Simulation summary

K(110) deposited on ZnSiO₃(010) was studied in r2SCAN+rVV10 with HSE06 band edges (remark: this method failed a lab check: a barrier's change between two metals on one substrate), where its electron barrier equals 1.01 eV and its hole barrier equals 4.54 eV.

Within DFT (r2SCAN), YV2Ir2 (I4/mmm) is found to have a shear modulus of 62.2 GPa, a Young's modulus of 167 GPa, a Poisson ratio of 0.34, a density of 10.6 g/cm³, a hydrostatic bulk modulus of 173 GPa and a universal anisotropy index of 0.01.

RbK₂Mn₂F₇ (I4/mmm) was studied in r2SCAN+U, where its gap slope with pressure equals 15.3 meV/GPa, its calculated gap slope with log volume equals -0.84 eV, its calculated least direct gap slope with log volume equals -0.87 eV, its log moment slope with log volume equals 0.06 and its hydrostatic bulk modulus equals 55.3 GPa.

Within r2SCAN+rVV10, NaErCl4 (P2/c) is found to have an elastic constant (C11) of 32.1 GPa, an elastic constant (C12) of 20.3 GPa, an elastic constant (C13) of 19.2 GPa, an elastic constant (C22) of 36.4 GPa, an elastic constant (C23) of 17.5 GPa and an elastic constant (C33) of 48.4 GPa.

ZrPdSi₃ (P2/m) was studied in DFT (r2SCAN), where its states at the Fermi level per eV per atom of its element (Zr 4d) equals 0.49, its states at the Fermi level per eV per atom of its element (Pd 4d) equals 0.092 and its states at the Fermi level per eV per atom of its element (Si 3p) equals 0.13.

Within DFT (r2SCAN), ScMg₃Pd₃ (R3m) is found to have a reflectance (450 nm) of 53 %, a reflectance (550 nm) of 65 %, a reflectance (633 nm) of 72 % and a reflectance (650 nm) of 73 %.

Within r2SCAN+rVV10 shifted to the HSE06 gap, C₁₈H₂₀N₂S₂ (P-1) is found to have an onset of direct absorption at 1 per μm of 3.76 eV, a calculated onset above band gap of 0.21 eV, an onset of direct absorption at 10 per μm of 3.81 eV, a direct absorption at 589 nm of 0.00 per μm and an efficiency of an ideal solar cell 0.5 μm thick by direct absorption of 0.3 %.

AcMgIO₆ (P312) was studied in DFT (r2SCAN), where its hole mass (in the ab plane) equals 5.2 m_e and its hole mass (along c) equals 4.4 m_e.

MgP₄O₈ (P-1) was studied in OFR2, where its hole mass (harmonic mean over directions) equals 1.822 m_e.

Sr13Al6Ge8O (C2/m) was studied in DFT (r2SCAN), where its calculated band gap equals 0.00 eV.

Within DFT (r2SCAN), the (001) surface of ScCoSi (Pnma) (Sc-terminated, with Si beneath) is found to have a tensile surface stress averaged over directions of 0.9 N/m.

In substituting for Mg in MgHf2Zr (P4mm) (1 in 9) was studied in DFT (r2SCAN), where its density of states within about 0.4 eV of the Fermi level equals 0.863 states/eV per atom.

Within r2SCAN+rVV10, C₃₂H₃₀Cu₂N₆O₆ (P-1) is found to have an elastic constant (C11) of 15.0 GPa, an elastic constant (C12) of 9.7 GPa, an elastic constant (C13) of 9.1 GPa, an elastic constant (C22) of 26.8 GPa, an elastic constant (C23) of 6.5 GPa and an elastic constant (C33) of 43.8 GPa.

Within DFT (r2SCAN), CaVNiP₂ (I-4m2) (remark: metallic, and in good metals electrons carry most of the heat) is found to have a bulk over shear modulus of 1.90, a longitudinal sound speed of 5.37 km/s, a transverse sound speed of 2.99 km/s, a mean sound speed of 3.33 km/s, a Debye temperature of 389 K and a minimum lattice thermal conductivity of 0.97 W/(m K).

Within r2SCAN shifted to the HSE06 gap, TlCaIO6 (P-31c) is found to have a refractive index at 589 nm (across c) of 1.99 and a refractive index at 589 nm (along c) of 1.89.

Within DD-r2SCANH, Na₂Ti₃O₇ (P2₁/m) (on the r2SCAN structure) is found to have a calculated band gap of 5.78 eV. Experiment gives it an optical gap of 3.7 eV (pristine, undoped, UV-vis diffuse reflectance).

La2Au4InSi3 (P-4m2) was studied in DFT (r2SCAN), where its formation energy equals -0.68 eV/atom.

Within r2SCAN+rVV10 with HSE06 band edges, an O-for-Te substitution (OTe) in BiGeTe₃ (P-31m) (remark: further charges may be stable) is found to have a transition level above valence band (0/-2) of 0.56 eV and a transition level below conduction band (0/-2) of 0.19 eV.

Within DFT (r2SCAN), Li3(NH2)2I (Cmc21) is found to have a formation energy of -0.70 eV/atom.

Rh₂IrTe₆ (C2/m) was studied in DFT (r2SCAN), where its field gradient Vzz (Rh) equals -3.11 ×10²¹ V/m² and its field gradient's asymmetry (Rh) equals 0.75.

Fe₂Ni₉Rh (P4/mmm) was studied in DFT (r2SCAN), where its volume equals 11.1 Å³/atom.

Within DFT (r2SCAN), ZrTiPdAg (P4mm) is found to have a states at the Fermi level of 0.43 per eV per atom.

Sr₂ScIr₄Ge₃ (P-4m2) was studied in DFT (r2SCAN), where its bulk modulus equals 127 GPa.

CdBeS₂ (Pna2₁) was studied in r2SCAN+rVV10, where its shear modulus equals 34 GPa and its Young's modulus equals 89 GPa.

Within DFT (r2SCAN), K₂CaCl₄ (C2/m) is found to have a formation energy of -2.46 eV/atom.

Within hybrid DFT (HSE06), HgZn3SeTeS2 (Pmm2) is found to have a calculated band gap of 0.94 eV.

BaIr₃Zn₂ (P6/mmm) was studied in DFT (r2SCAN), where its mean Bader basin volume (Ba) equals 22.1 Å³, its mean Bader basin volume (Ir) equals 20.9 Å³ and its mean Bader basin volume (Zn) equals 11.8 Å³.

A Te-for-As substitution (TeAs) in AuGeAs (C2) (in the growth that favours it most) was studied in r2SCAN with HSE06 band edges, where its formation energy with Fermi level in mid gap equals 0.46 eV.

Within DFT (PBEsol), a neutral Ru-on-Cu antisite in RuCo2Cu (I-4m2) (36-atom cell, from the pure elements) (remark: doubtful) is found to have a formation energy of -0.53 eV.

C₈H₈Br₂CoN₄ (I4₁22) was studied in r2SCAN+rVV10 and HSE06, where its electronic permittivity equals 3.06, its ionic permittivity equals 0.83, its refractive index equals 1.75, its birefringence equals 0.010, its reflectance below the gap equals 0.074 and its electronic polarisability equals 26.6 Å³ per formula unit.

SnPbSeTe (P4/nmm) (+0.75% biaxial strain in the (001) plane) was studied in r2SCAN+rVV10, where its energy relative to the unstrained cell equals 1.384 meV/atom and its mean in-plane stress, positive in tension equals 0.985 GPa.

Within r2SCAN+D3(BJ)-ATM, HfZn2Si (P4/mmm) is found to have a resistivity times mean free path, ρλ (in the basal plane) of 11.72 10⁻¹⁶ Ω m² and a resistivity times mean free path, ρλ (along c) of 16.08 10⁻¹⁶ Ω m².